Calculations on Li3Sm3ZrSe8 (R-3m, #166) with r2SCAN+rVV10 yield a volume of 24.6 Å³/atom.
With r2SCAN, we obtain for BiAlGeO5 (C2/c, #15) a volume of 11.8 Å³/atom.
With r2SCAN, we obtain for Ta2MoN3 (R32) (+2% uniaxial strain along [0001]) a volume of 10.7 Å³/atom.
Calculations on Ag2MnF6 (C2/m, #12) with r2SCAN+U yield a volume of 13.5 Å³/atom.
With r2SCAN+rVV10, we obtain for Na2SrCaCl6 (R3, #146) a volume of 26.9 Å³/atom.
With r2SCAN+U+rVV10, we obtain for K2CuBr2Cl2 (Fmmm, #69) a volume of 29.8 Å³/atom.
Calculations on VIrGa (P-62m) with BEEF-vdW yield a volume of 14.3 Å³/atom.
Calculations on HfTiMnNi (P4mm) with PBEsol yield a volume of 14.1 Å³/atom.
With PBEsol, we obtain for SrLa2Cu3Ag3 (P-62m) (-0.8% uniaxial strain along [11-20]) a volume of 22.3 Å³/atom.
With SevenNet-0 (machine-learned potential), we obtain for HfZrTi2Pd2 (I4/mmm, #139) (I4/mmm order with 80% unlike pairs) a volume of 18.2 Å³/atom.
Calculations on BaAg2GaSn (P4/nmm, #129) with r2SCAN+SOC yield a volume of 25.1 Å³/atom.
Calculations on Ba5PdSe4 (I4/mmm, #139) with r2SCAN+rVV10 yield a volume of 35.6 Å³/atom.